Computed values

AlSiO3 [P-31m] | G0W0@r2SCAN | quasi-particle gap from single-shot GW: 8.46 eV
LaY7O12 [C2/c] | G0W0@r2SCAN | quasi-particle gap from single-shot GW: 6.07 eV
TlIn2Ga2O6(AsO4) [R-3, rhombohedral] | G0W0@r2SCAN | quasi-particle gap from single-shot GW: 2.86 eV
LuGaO3 [P63cm, hexagonal] | G0W0@r2SCAN | quasi-particle gap from single-shot GW: 5.31 eV
Sr3Al2O6 [P21/c, monoclinic] | G0W0@r2SCAN | quasi-particle gap from single-shot GW: 5.67 eV; vs lab value: Sr3Al2O6 (Pa-3): band gap 6.3 eV
BaPb2Br6 [P-31m] | G0W0@r2SCAN | quasi-particle gap from single-shot GW: 5.16 eV
Cs2HoF5 [Pnma, orthorhombic] | G0W0@r2SCAN (remark: 4f levels left out) | quasi-particle gap from single-shot GW: 10.64 eV
Ba3In2O5Cl2 [I4/mmm, tetragonal] | G0W0@r2SCAN | quasi-particle gap from single-shot GW: 3.51 eV